Formula & Space group & Case & observed & Theory & Remark & Result \\
\hline
CsZn4BiAs2 & P4/mmm & -1% uniaxial strain along [001] & - & PBEsol+SOC & - & density of states within about 0.2 eV of the Fermi level 0.113 states/eV per atom \\
Ba2IrPdIn4 & Amm2 & - & - & DFT-LDA & - & density of states within about 0.2 eV of the Fermi level 0.469 states/eV per atom \\
WTi$_{2}$S$_{5}$Te & #156 & - & - & rVV10 & - & density of states within about 0.2 eV of the Fermi level 0.642 states/eV per atom; largest spin moment on one atom 0.065 μB \\
TiWCoAl$_{6}$ & #3 & - & - & GGA-PBEsol & - & density of states within about 0.2 eV of the Fermi level 0.645 states/eV per atom \\
L12 CrPt3 & Pm-3m & +2.25% biaxial strain in the (110) plane & unstrained CrPt3 (Pm-3m): ordered moment = 2.22 μB (for Cr, 300 K, ordered alloy) & GGA-PBEsol & - & density of states within about 0.2 eV of the Fermi level 1.233 states/eV per atom; mean Fermi velocity 2.877 10⁵ m/s; spin polarisation near the Fermi level 58.21 %; largest spin moment on one atom 2.727 μB; energy relative to the unstrained cell 20.79 meV/atom; mean in-plane stress, positive in tension 9.988 GPa \\
Zr4RuAlC2 & P-6m2 & at 8 GPa & - & WC & - & density of states within about 0.2 eV of the Fermi level 0.600 states/eV per atom \\
Mo3Co2NiSi3 & P3m1 & -1% uniaxial strain along [1-100] & - & AM05 & - & density of states within about 0.2 eV of the Fermi level 0.621 states/eV per atom \\
MgTi$_{2}$C & #194 & (10$\bar{1}$0)-oriented surface, slab thickness = 13.3 Å & - & HSE06 hybrid DFT & - & density of states within about 0.2 eV of the Fermi level 0.482 states/eV per atom \\
V$_{4}$GaC$_{2}$As & #187 & - & - & SOGGA & - & density of states within about 0.2 eV of the Fermi level 0.544 states/eV per atom \\
AgCu2Sb4 & R-3m & - & - & HSE06 hybrid DFT & doubtful: it relaxed to a cell whose proportions differ from the given one's by over 8% & density of states within about 0.2 eV of the Fermi level 0.408 states/eV per atom \\
TaCu$_{2}$Al & #99 & - & - & r²SCAN+SOC & - & density of states within about 0.2 eV of the Fermi level 0.360 states/eV per atom; mean Fermi velocity 6.130 10⁵ m/s \\
Ti$_{3}$MoSi$_{2}$ & #42 & - & - & HSE06 hybrid DFT & - & density of states within about 0.2 eV of the Fermi level 0.570 states/eV per atom \\
Zr$_{6}$Sn$_{2}$O & #225 & keeping the Ti$_{6}$Sn$_{2}$O lattice & - & SG4 & - & density of states within about 0.2 eV of the Fermi level 0.994 states/eV per atom \\
Sc2Pt4Cu2B & I4/mmm & - & - & HSE06 hybrid DFT & - & density of states within about 0.2 eV of the Fermi level 0.340 states/eV per atom \\
TaNiGa & P-62m & +1% biaxial strain in the (0001) plane & - & r2SCAN meta-GGA & - & density of states within about 0.2 eV of the Fermi level 0.447 states/eV per atom; energy relative to the unstrained cell 1.999 meV/atom; mean in-plane stress, positive in tension 2.206 GPa \\
PtNi$_{3}$ & #166 & (11$\bar{2}$0)-oriented surface, slab thickness = 7.8 Å & - & BEEF-vdW & - & density of states within about 0.2 eV of the Fermi level 1.597 states/eV per atom; spin polarisation near the Fermi level -75.55 %; largest spin moment on one atom 0.817 μB \\
Hf$_{8}$Ni & #139 & - & - & SOGGA & - & density of states within about 0.2 eV of the Fermi level 1.505 states/eV per atom \\
Sn$_{2}$AsTe & #166 & - & - & optB86b-vdW & - & density of states within about 0.2 eV of the Fermi level 0.562 states/eV per atom \\
CdSn$_{4}$Te$_{5}$ & #79 & - & - & HSE06 hybrid DFT & - & density of states within about 0.2 eV of the Fermi level 0.080 states/eV per atom \\
MoIr$_{2}$Co & #63 & under biaxial strain of +0.75% in the (001) plane & - & SG4 & - & density of states within about 0.2 eV of the Fermi level 0.870 states/eV per atom; energy relative to the unstrained cell 2.954 meV/atom; mean in-plane stress, positive in tension 4.823 GPa \\
TiTaB$_{2}$ & #38 & - & - & DFT-LDA & - & density of states within about 0.2 eV of the Fermi level 0.390 states/eV per atom; mean Fermi velocity 4.538 10⁵ m/s \\
MoCo$_{2}$Au$_{2}$ & #164 & - & - & GGA-PBEsol & - & density of states within about 0.2 eV of the Fermi level 1.009 states/eV per atom; spin polarisation near the Fermi level -19.25 %; shear modulus (Hill average) 38.47 GPa; Young's modulus (Hill average) 107.7 GPa; elastic constant C11 253.5 GPa; elastic constant C12 174.8 GPa \\
MgRuGa & #38 & - & - & DFT-LDA & - & density of states within about 0.2 eV of the Fermi level 0.382 states/eV per atom \\
MnRhCoSi & F-43m & -2% biaxial strain in the (001) plane & - & GGA-PBEsol & - & density of states within about 0.2 eV of the Fermi level 0.379 states/eV per atom; mean Fermi velocity 4.482 10⁵ m/s; spin polarisation near the Fermi level 37.20 %; largest spin moment on one atom 3.265 μB; magnetocrystalline anisotropy (positive for an easy axis) 0.076 meV/atom; magnetocrystalline anisotropy per volume (positive for an easy axis) 1.029 MJ/m³ \\
Ba$_{3}$Ag$_{5}$ & - & slab cut parallel to the (110) plane, thickness ≈ 9 Å, Sr substituted for the outermost Ba & - & AM05 & - & density of states within about 0.2 eV of the Fermi level 0.486 states/eV per atom \\
Hf2PdCu & P4/mmm & (110) surface, 4.6 Å film & - & GGA-PBEsol & - & density of states within about 0.2 eV of the Fermi level 1.435 states/eV per atom \\
TaHf2Cr4Mo & Pmmm & on the lattice of TaNb2Cr4Mo & - & N12 & - & density of states within about 0.2 eV of the Fermi level 1.148 states/eV per atom \\
Pt3Cu2 & R-3m & at 10 GPa & - & HSE06 hybrid DFT & - & density of states within about 0.2 eV of the Fermi level 0.467 states/eV per atom \\
CaMgZn2Al & I-4m2 & (100) surface, 10.5 Å film & - & GGA-PBEsol & - & density of states within about 0.2 eV of the Fermi level 0.571 states/eV per atom \\
Mo$_{2}$SnSi & #160 & - & - & GGA-PBEsol & - & density of states within about 0.2 eV of the Fermi level 0.805 states/eV per atom; mean Fermi velocity 3.437 10⁵ m/s \\
Sc$_{2}$AsSe & #194 & - & - & SCAN & - & density of states within about 0.2 eV of the Fermi level 0.486 states/eV per atom \\
Hf$_{3}$Si & #59 & - & - & GGA-PBEsol & - & density of states within about 0.2 eV of the Fermi level 0.601 states/eV per atom \\